Calculated properties

With r²SCAN+rVV10, we obtain for a self-trapped hole in CdSnAsP [I212121] (remark: no self-trapped carrier was found) an energy gain upon self-trapping of 0.00 eV.

With r²SCAN+U+rVV10, we obtain for InGaTiF6 (indium gallium titanium fluoride) [C2, monoclinic] an energy above the hull (EAH) of 172 meV atom⁻¹ and a D_calc of 3.66 g/cm³.